DFT results

Task: estimate the HSE06 + SOC result for conduction electrons in Ga2SiTe in I-42d, #122.
Answer: Seebeck coefficient at 900 K (doping 1e+18 per cm³) -702 μV/K, Seebeck coefficient at 900 K (doping 1e+19 per cm³) -505 μV/K, Seebeck coefficient at 900 K (doping 1e+20 per cm³) -310 μV/K and Seebeck coefficient at 900 K (doping 1e+21 per cm³) -138 μV/K

Q: What does HSE06 + SOC give for conduction electrons in AuGeP in C2, #5?
A: The Seebeck coefficient at 900 K (doping 1e+18 per cm³) is -85 μV/K, the Seebeck coefficient at 900 K (doping 1e+19 per cm³) is -367 μV/K, the Seebeck coefficient at 900 K (doping 1e+20 per cm³) is -233 μV/K and the Seebeck coefficient at 900 K (doping 1e+21 per cm³) is -118 μV/K.